Crystal & Space group & Case & Functional & Result \\
\hline
C40 CrSi2 & P6222 & +1% uniaxial strain along [11-20] & r²SCAN & E_strained − E_unstrained 1.477 meV per atom; uniaxial stress (tension positive) 4.049 GPa \\
BaRh3Zn2 & P6/mmm & -3.6% biaxial strain in the (0001) plane & LDA & E_strained − E_unstrained 36.55 meV per atom; mean biaxial stress (tension positive) -9.979 GPa \\